DFT results

Co3O5F in P2/m; r2SCAN+U; total magnetic moment 2.00 μB/formula unit
BaLaMnO4 in Pnma; r2SCAN+U; total magnetic moment 0.00 μB/formula unit
HgIn2Te2 in P21/m; r2SCAN+rVV10; total magnetization per formula unit 0.00 μ_B
iron orthoniobate (FeNbO4) in F222; DFT (PBEsol); magnetic moment 0.00 μB per formula unit
double perovskite Rb2NaBiF6; DFT (PBE); magnetic moment per formula unit 0.00 μB
Pb2TiRuO6 in I4/m; DFT (PBE) (remark: another spin order may be lower); net moment 2.0 μB/formula unit
CaCo2O4 in Fd-3m; r2SCAN meta-GGA; magnetic moment per formula unit 0.00 μB
CrNiF6 in R-3; r2SCAN0; total spin moment 0.00 μB/formula unit
MnCo2Al2Ga2 in F222; TASK (remark: another spin order may be lower); magnetic moment 3.27 μB/formula unit
NpSb in Fm-3m; DFT (PBEsol); total magnetic moment 3.92 μB per formula unit
BaAg2MnTe4 in I222; r2SCAN meta-GGA (remark: another spin order may be lower); magnetic moment 3.73 μB/formula unit
NiCu6Al8 in Pm-3m; r2SCAN meta-GGA; net moment per formula unit 0.00 μB
CrAu2 in Fmmm; HSE06 hybrid DFT; total spin moment 0.00 μB/formula unit
ZnCdNi4O8 in I-4m2; DFT (PBE) (remark: another spin order may be lower); total spin moment 4.00 μB per formula unit
CuMnSb in I-4m2; DFT (PBEsol); net moment per formula unit 0.00 μB
MnPd5Ni6 in Pmm2; BEEF-vdW (remark: another spin order may be lower); net magnetic moment 8.99 μB/formula unit